First-principles data

Formula & Symmetry & Functional & Result \\
\hline
SnNbTaTe$_6$ & No. 8 & r²SCAN+rVV10 & volume of the conventional unit cell 524.3 Å³; number of atoms in the cell 18 \\
InAgNi & No. 74 & r²SCAN+rVV10 & unit cell volume (Z = 4) 216.9 Å³ \\
Au$_2$MoMg & No. 123 & DFT-r2SCAN & unit-cell volume (Z = 1) 66.46 Å³; volume per atom 16.61 Å³ \\
AlIn$_2$P$_3$ & No. 156 & DFT-PBEsol & unit cell volume 141.9 Å³; number of atoms in the cell 6 \\
Ga$_2$Cu$_3$Ni$_3$ & No. 47 & DFT-HSE06 & volume of the conventional unit cell (8 atoms) 93.80 Å³ \\
Zr4CoCu & Cmmm & DFT-PBEsol & unit cell volume (12 atoms) 216.8 Å³; volume per atom 18.07 Å³ \\
Al$_4$LaSi$_3$ & No. 164 & DFT-r2SCAN & cell volume (Z = 8) 1356 Å³ \\
MoBiNaO$_6$ & No. 146 & r²SCAN+U & cell volume V (hexagonal axes, 27 atoms) 352.9 Å³ \\
beta-bismuth(I) iodide & No. 12 & r²SCAN+rVV10 & cell volume (Z = 8) 648.0 Å³; volume per atom 40.50 Å³ \\
defect chalcopyrite cadmium indium telluride & - & optB86b-vdW & unit cell volume 495.2 Å³; number of formula units Z 2 \\
CoNiSi2 & P21 & PET-OMat-S (machine-learned potential) & cell volume 88.68 Å³; number of formula units Z 2 \\
Al$_2$MgSi$_4$C$_6$ & No. 164 & DFT-r2SCAN & conventional cell volume (Z = 1) 139.0 Å³; volume per atom 10.69 Å³ \\
PdNiV & No. 59 & DFT-r2SCAN & unit cell volume (12 atoms) 152.7 Å³ \\
Y4As2Te3 & P-6m2 & DFT (LDA) & volume of the unit cell (9 atoms) 265.3 Å³ \\
RbIF$_6$ & No. 166 & DFT-PBEsol & cell volume V (hexagonal axes, 24 atoms) 428.5 Å³; volume per atom 17.85 Å³ \\
CsAgTe & P63/mmc & LAK & unit cell volume 239.6 Å³; number of atoms in the cell 6 \\